We ran GFN1-xTB (tight binding) on InAlP2 [Cm] and found that its volume of the conventional unit cell (16 atoms) is 380.4 Å³.
When quartz-type GeO₂ is calculated with r²SCAN, the volume of the conventional unit cell (Z = 3) is 122.3 Å³.